DFT results

r²SCAN run on barium molybdenum oxide (Ba2Mo3O8) in C2/m (remark: another spin order may be lower) finished: total spin moment per formula unit = 6.00 μB
r²SCAN run on FeRh2Pt8 intermetallic in C2/m finished: total spin moment per formula unit = 7.46 μB
r²SCAN run on ThMn12-type Fe12La finished: total spin moment per formula unit = 30.60 μB
r²SCAN run on Lu5Co6Ni5 in Imm2 finished: total spin moment per formula unit = 8.17 μB